Computed values

* Cs2O (P-3m1, #164): r²SCAN+rVV10 frequency of the lowest Γ-point optical mode 52 1/cm, maximum zone-center phonon frequency with LO-TO splitting 345 1/cm, minimum principal static dielectric constant εs,min 5.23
* alpha-SeO2: HSE06 hybrid DFT calculated direct gap Eg^dir 5.43 eV